Computed values

r²SCANh gives Cd$_{3}$Zn$_{7}$Al$_{4}$Se$_{15}$ in P1, no. 1 a unit cell volume of 715.4 Å³ and a number of formula units Z of 1. r2SCAN gives La$_{3}$AlO$_{6}$ in Cmc2$_{1}$, no. 36 a unit cell volume of 622.0 Å³ and a number of formula units Z of 4. r2SCAN gives Pb$_{2}$MgSn$_{2}$Te$_{5}$ in R-3m, no. 166 a unit cell volume (hexagonal axes, 30 atoms) of 967.4 Å³ and a volume per atom of 32.25 Å³. PBE gives Ba2AgGe2 in Cmcm a unit cell volume (20 atoms) of 620.6 Å³. PBEsol predicts that Sr$_{2}$HfGeO$_{6}$ in Fm-3m, no. 225 has a unit cell volume of 489.0 Å³ and a number of formula units Z of 4. HSE06 gives TaNS in P213 a unit cell volume of 169.7 Å³ and a number of atoms in the cell of 12. GAM gives VGa in Cmcm, no. 63 a unit cell volume of 113.5 Å³ and a number of formula units Z of 4. r2SCAN gives CaCu$_{4}$Ga in P-6m2, no. 187 a unit cell volume (6 atoms) of 91.86 Å³. PET-OMat-S (machine-learned potential) predicts that Mo$_{5}$Ir in Cmmm, no. 65 has a unit cell volume (12 atoms) of 187.9 Å³. PBEsol predicts that Hf$_{6}$VMoSi$_{4}$ in C2/m, no. 12 has a unit cell volume (24 atoms) of 406.1 Å³. PBEsol predicts that ScIn in P4/mmm, no. 123 has a unit cell volume (Z = 1) of 43.18 Å³ and a volume per atom of 21.59 Å³. r2SCAN predicts that Cr$_{2}$Si$_{2}$O$_{7}$ in C2/m, no. 12 has a unit cell volume of 229.9 Å³, a number of atoms in the cell of 22 and a volume per atom of 10.45 Å³. r2SCAN gives Heusler TiNi2Ga in Fm-3m a unit cell volume of 198.5 Å³, a number of formula units Z of 4 and a volume per atom of 12.41 Å³. r²SCAN+rVV10 predicts that Y$_{5}$ScN$_{6}$ in C2/m, no. 12 has a unit cell volume of 337.0 Å³ and a number of formula units Z of 2. PET-MAD-S 1.6 (machine-learned potential) gives Al$_{2}$O$_{3}$ in P6$_{3}$/mmc, no. 194 a unit cell volume of 90.70 Å³ and a number of formula units Z of 2. PBEsol predicts that NaTi$_{2}$CSb in P4/mmm, no. 123 has a unit cell volume of 80.33 Å³ and a number of formula units Z of 1. SevenNet-l3i5+D3(BJ) (machine-learned potential) predicts that CdSnO$_{2}$ in P4mm, no. 99 has a unit cell volume of 63.98 Å³ and a number of atoms in the cell of 4. PBE predicts that MgCu$_{2}$ZnO$_{4}$ in Pmmm, no. 47 has a unit cell volume of 77.80 Å³ and a number of atoms in the cell of 8. LDA gives Hg$_{2}$SnGeAs$_{4}$ in I-42m, no. 121 a unit cell volume of 416.3 Å³ and a number of formula units Z of 2. PET-OMAD-S+D3(BJ) (machine-learned potential) predicts that Zn$_{2}$Cd$_{2}$SeTe$_{3}$ in C2, no. 5 has a unit cell volume of 453.2 Å³ and a number of formula units Z of 2. r2SCAN gives LiSc$_{2}$Ru in Fm-3m, no. 225 a unit cell volume (16 atoms) of 277.1 Å³. PBEsol gives MgPb$_{2}$S$_{2}$Se in P3m1, no. 156 a unit cell volume of 182.5 Å³ and a number of atoms in the cell of 6. PBEsol predicts that Ti$_{3}$TaC$_{2}$N$_{2}$ in R-3m, no. 166 has a unit cell volume (hexagonal axes) of 237.2 Å³ and a number of formula units Z of 3. r2SCAN predicts that SrCaIr$_{2}$Fe$_{2}$Ge$_{4}$ in C222, no. 21 has a unit cell volume of 364.3 Å³ and a number of formula units Z of 2.